Fm-3m La(111) on F-43m SiGe(110) by r²SCAN+rVV10 -> shortest distance across 2.82 Å, interface dipole -1.36 eV
RbGaCr<sub>2</sub>O<sub>8</sub> (space group C2/m, no. 12), antisite chromium on the gallium sublattice by r²SCAN with HSE06 band edges (remark: further charges may be stable) -> zero phonon line (electron capture at charge +1) 2.41 eV, relaxation energy (electron capture at charge +1) 0.60 eV, mean phonon energy (electron capture at charge +1) 96 meV, lower bound on the Huang Rhys factor (electron capture at charge +1) 6.2, classical barrier to nonradiative capture (electron capture at charge +1) 1.38 eV, emission peak if radiative (electron capture at charge +1) 1.81 eV
marcasite-type FeSe<sub>2</sub> by r²SCAN shifted to the HSE06 gap -> refractive index at 589 nm (along a) 5.29, refractive index at 589 nm (along b) 4.76, refractive index at 589 nm (along c) 4.39
Sb<sub>6</sub>O<sub>13</sub> (space group P2<sub>1</sub>/m, no. 11) by DFT-r2SCAN -> electron density of states mass 0.58 m_e, effective density of conduction states at 300 K 1.1e+19 per cm³, distance to the next conduction band 0.97 eV, hole mass 5.4 m_e, hole density of states mass 5.7 m_e, effective density of valence states at 300 K 3.4e+20 per cm³
Ba<sub>3</sub>ScRhBi<sub>4</sub> (space group C2/m, no. 12) by DFT-r2SCAN -> density 7.20 g/cm³, energy above competing phases 135 meV/atom, cohesive energy 3.61 eV/atom, states at Fermi level 0.40 per eV per atom
U3Np2PuN6 (space group C2/m, #12) by DFT-r2SCAN -> sizes of spin moments (with spin-orbit coupling, Np) 2.73 μB, sizes of spin moments (with spin-orbit coupling, Pu) 4.09 μB
HfV<sub>3</sub>Ga<sub>2</sub>N<sub>2</sub> (space group P3m1, no. 156) by DFT-r2SCAN -> resistivity times mean free path along worst axis 57.3 ×10⁻¹⁶ Ω m²
Ta<sub>2</sub>InB (space group P6<sub>3</sub>/mmc, no. 194) by DFT-r2SCAN -> elastic constant (C11) 307 GPa, elastic constant (C12) 103 GPa, elastic constant (C13) 105 GPa, elastic constant (C33) 286 GPa, elastic constant (C44) 121 GPa